CaSrSb [I4/mmm] / PBEsol (remark: doubtful: differences from other cells or methods may come from unequal k-meshes, smearings or other settings) / coefficient of linear expansion at 300 K averaged over the three principal axes: 21.57 ×10⁻⁶ K⁻¹ / linear thermal expansion coefficient perpendicular to the c axis at 300 K: 28.00 ×10⁻⁶ K⁻¹ / linear thermal expansivity along c at 300 K: 8.711 ×10⁻⁶ K⁻¹ / Grüneisen parameter at 300 K: 1.616